Task: estimate the HSE06 hybrid DFT result for rhombohedral Pb₄SSe₂Te (R3m, #160) (at 4 GPa).
Answer: calculated band gap 0.62 eV

Task: estimate the HSE06 hybrid DFT result for orthorhombic Hf₃Ga₃Al₂ (Pmmm, #47).
Answer: V/N 17.8 Å3/atom

Q: What does r²SCAN with HSE06 band edges give for Al on Mg's site in α-Mg2V2O7 (P21/c) (site 4e at 0.15 0.12 0.46) (remark: further charges may be stable)?
A: The ZPL position for hole capture by a center of charge 0 is 3.75 eV, the average phonon energy for hole capture in charge state 0 is 90 meV and the emission peak energy for radiative hole capture in charge state 0 is 3.36 eV.

Task: estimate the r²SCAN with HSE06 band edges result for As(F) in tetragonal BaZnAsF (P4/nmm, #129).
Answer: transition level ε(+/0) measured down from the CBM 0.80 eV

Q: What does r2SCAN meta-GGA give for ScNi5P2 (Immm)?
A: The E_f is -0.71 eV per atom.

Task: estimate the r²SCAN+rVV10 result for orthorhombic Ba₃BiN₂ (Cmcm, #63).
Answer: ΔE_hull 87 meV atom⁻¹, cohesive energy 4.04 eV per atom, volumetric mass density 5.89 g/cm³ and formation energy with SOC -0.890 eV per atom

Q: What does r2SCAN meta-GGA give for triclinic Ba₃Bi₂RuO₉ (P1̄, #2)?
A: The magnetic moment is 0.00 μB/atom.

Q: What does HSE06 hybrid DFT give for cubic Sr₃MgO (Pm3̄m, #221)?
A: The DOS within ~0.4 eV of EF is 0.512 states/eV per atom.

Task: estimate the r2SCAN meta-GGA result for La3Ni2Ga4 (C2/m).
Answer: Re(ε) at 633 nm -1.8 and absorptive part ε2 of the complex permittivity for 633 nm light 19

Q: What does r²SCAN+U give for rhombohedral Ti₄Ge(PO₄)₆ (R3, #146)?
A: The NN P–O separation is 1.52 Å, the NN Ti–O separation is 1.82 Å and the NN Ge–O separation is 2.01 Å.

Q: What does PET-OMAD-S+D3(BJ) (machine-learned potential) give for monoclinic C₁₂H₁₆ZnN₂S₈ (C2/m, #12) (remark: without LO-TO splitting)?
A: The ω_max(Γ) is 3094 1/cm.

Task: estimate the r2SCAN meta-GGA result for monoclinic BaBi₂Ga₂O₇ (C2, #5).
Answer: principal component of the electric field gradient at the barium site -6.45 ×10²¹ V/m², barium electric field gradient (EFG) asymmetry parameter 0.08, magnitude of CQ(Ba) 36.8 MHz, position of the highest-frequency peak in the barium NQR spectrum 18.4 MHz, principal component of the electric field gradient at the bismuth site -49.7 ×10²¹ V/m² and bismuth electric field gradient (EFG) asymmetry parameter 0.15

Q: What does r2SCAN meta-GGA give for orthorhombic KLiO (Cmce, #64)?
A: The G is 15 GPa and the Young's modulus is 40 GPa.

Task: estimate the r2SCAN meta-GGA result for hexagonal Ru₂B₃ (P6₃/mmc, #194) (at 600 K).
Answer: cubic-to-harmonic force ratio in percent at classical thermal displacements 18, 4ph percentage of the scattering rate of heat-carrying modes 6 and coherences' conductivity κC as a percentage of total lattice thermal conductivity 1

Task: estimate the r2SCAN meta-GGA result for rhombohedral LiSiBO₄(101̄1) (R3, #146).
Answer: surface energy per unit area 1.00 J/m^2

Q: What does HSEsol give for rhombohedral MgCdO₂ (R3̄m, #166)?
A: The static dielectric constant κ is 14.1.

Q: What does DFT (PBEsol) give for a neutral Ni-on-Pd antisite (next to 4 Fe, 2 Ni and 6 Pd) in FePd2Ni (P2/m) (32-atom cell)?
A: The DOS within ~0.4 eV of EF is 1.036 states/eV per atom, the degree of spin polarisation around EF is -61.00 %, the net spin magnetisation per cell is 34.23 Bohr magnetons and the largest local spin magnetic moment μ_spin is 3.025 Bohr magnetons.

Q: What does r2SCAN meta-GGA give for BaMg3In9 (C2/m)?
A: The ħω_p (intraband, unscreened) is 5.68 eV, the minimum Drude plasma frequency over polarization directions is 5.25 eV, the ħω of the lowest plasmon is 10.85 eV, the LSPR quality factor −ε′/ε″ (λ = 633 nm) is 0.94, the solar absorptance of an opaque sample is 20 % and the visible transmittance T_vis at a film thickness of 10 nm is 14 %.

Q: What does r2SCAN meta-GGA give for tetragonal Sr₂TiPd₄Sb₃ (P4̄m2, #115)?
A: The calculated band gap is 0.00 eV.

Q: What does r2SCAN meta-GGA give for 10H-SiC (P3m1, #156) (at 600 K)?
A: The frequency at which the normalised accumulated lattice thermal conductivity reaches 50% is 206 1/cm and the frequency at which the normalised accumulated lattice thermal conductivity reaches 90% is 397 1/cm.

Task: estimate the r2SCAN meta-GGA result for orthorhombic CsPbF₅ (Imma, #74).
Answer: CBM effective mass 0.99 m_e

Q: What does DFT-LDA give for tetragonal Cu₂HgTiS₄ (I4̄2m, #121)?
A: The V/N is 19.0 Å3/atom.

Q: What does r²SCAN+U give for the (010) surface of Nd2Co(SO4)2(TeO3)2 (P-1) (ending in O over O and O, from the bulk band edges) (remark: 4f levels left out)?
A: The E_vac − E_CBM is 3.21 eV.

Q: What does r2SCAN meta-GGA give for VRh4Pt2 (C2/m)?
A: The elastic tensor component C44 is 174 GPa, the elastic tensor component C55 is 133 GPa, the elastic tensor component C66 is 178 GPa, the elastic tensor component C15 is -34.0 GPa, the elastic tensor component C25 is -2.9 GPa and the elastic tensor component C35 is 36.7 GPa.

Task: estimate the SCAN0 result for rhombohedral GaAl₃Sb₄ (R3m, #160).
Answer: calculated band gap 1.89 eV

Task: estimate the DFT (PBEsol) result for trigonal RbAg₂SbS₄ (P3₂21, #154).
Answer: E_f -0.38 eV per atom

Task: estimate the r2SCAN meta-GGA result for tetragonal LaMg₂H₇ (P4₁2₁2, #92).
Answer: largest linear electro-optic coefficient 0.27 pm/V, maximum electro-optic figure of merit n³r 3.52 pm/V and largest n³r divided by the dielectric constant along the field 0.23 pm/V

Q: What does rev-vdW-DF2 give for Hg2STe (R3m)?
A: The DOS within ~0.2 eV of EF is 0.098 states/eV per atom.

Task: estimate the the study of a defect (r²SCAN+rVV10, against HSE06's band edges) result for Nᵢ in TlI-type SnS.
Answer: defect formation enthalpy at mid-gap EF under the growth conditions most favourable to the defect 2.47 eV and ΔEf of the interstitial (EF at mid-gap, μ of the pure element) 1.44 eV

Q: What does r²SCAN+rVV10 give for ScTe2 (Cmcm)?
A: The electronic DOS at the Fermi energy is 0.19 per eV per atom.

Q: What does r2SCAN meta-GGA give for tetragonal Au₃Cd (I4/mmm, #139)?
A: The 400–700 nm absorption cross section per volume of a sphere in water in the small-particle limit is 27 μm²/μm³ and the 700–1350 nm absorption cross section per volume of a sphere in water in the small-particle limit is 0.98 μm²/μm³.

Q: What does r2SCAN meta-GGA give for trigonal Au₄Ga₃Sn₃ (P3m1, #156) (remark: metallic, and in good metals electrons carry most of the heat)?
A: The bulk/shear modulus ratio is 4.04, the compressional wave velocity is 3.22 km/s, the vt is 1.39 km/s, the vm is 1.57 km/s, the T_Debye is 168 K and the minimum lattice thermal conductivity is 0.43 W m-1 K-1.